DFT results

Sc2GeTe (P63/mmc), (11-20) slab, 4.0 Å slab / GGA-PBEsol / theoretical lowest direct bandgap 0.304 eV
Mg2AgGa3 (Pmm2), (100) surface / r²SCAN / surface energy σ 0.66 J/m^2
P41212 SiO2(101) on P63/mmc WS2(0001) / r²SCAN+rVV10 with HSE06 band edges / valence band offset of SiO2 with respect to WS2 -4.12 eV / conduction band offset of SiO2 with respect to WS2 1.93 eV
AgCu2PS4 (Pmn21) / r²SCAN / V/N 18.4 Å^3/atom
stannite copper zinc germanium sulfide (I-42m), (101) slab, top layer half a layer of Zn, then S, from the bulk band edges / r²SCAN / valence band maximum below the vacuum level 5.07 eV
K2CrO2 (P-3m1) / r²SCAN / net magnetic moment μ 0.60 μB/atom
Ti3CTe (C2/m) / r²SCAN+rVV10 / formation energy from the elements -0.67 eV/atom
BaV2SiO8 (C2/m) / r²SCAN / stiffness matrix element C44 45.8 GPa / stiffness matrix element C55 34.6 GPa / stiffness matrix element C66 45.0 GPa / stiffness matrix element C15 -23.3 GPa / stiffness matrix element C25 -9.3 GPa / stiffness matrix element C35 -3.7 GPa
Nb(100)/PbS(100) junction / r²SCAN+rVV10 (remark: this method failed a lab check: work of separation) / work of separation 2.56 J/m^2
ZnInAsTe (R3m), 300 K / r²SCAN+rVV10 / phononic part of the thermal conductivity for heat flow along the crystallographic a axis 13 W/(m K) / lattice contribution to the b-axis thermal conductivity 13 W/(m K) / lattice thermal conductivity along the c axis 11 W/(m K)
Pt7Zn (Fm-3m) / rev-vdW-DF2 (remark: without LO-TO splitting) / highest phonon wavenumber at q = 0 (without LO–TO splitting) 207 1/cm
Sr2HgO2Br2 (C2/m) / MACE-MPA-0 (machine-learned potential) / formation energy from the elements -2.08 eV/atom
BaRh2Si9 (C2/c), conduction electrons / HSE06 + spin-orbit coupling / Seebeck coefficient S at room temperature and doping concentration 1e+18 cm⁻³ -486 μV/K / Seebeck coefficient S at room temperature and doping concentration 1e+19 cm⁻³ -294 μV/K / Seebeck coefficient S at room temperature and doping concentration 1e+20 cm⁻³ -120 μV/K / Seebeck coefficient S at room temperature and doping concentration 1e+21 cm⁻³ -16 μV/K
Pd2Au2Zn7 (C2/m) / r²SCAN / intensity reflection coefficient at 450 nm 64 % / intensity reflection coefficient at 550 nm 66 % / intensity reflection coefficient at 633 nm 73 % / intensity reflection coefficient at 650 nm 74 %
Bi3AsTe3 (P21/m) / r²SCAN+rVV10 / formation energy from the elements -0.13 eV/atom
Sn3BrCl5 (C2/m) / r²SCAN+rVV10 / bromine electric field gradient (V_zz) -21.2 ×10²¹ V/m² / Br quadrupolar asymmetry parameter η_Q 0.59 / Br quadrupolar coupling constant C_Q (absolute value) 158 MHz / highest-frequency Br NQR line 83.8 MHz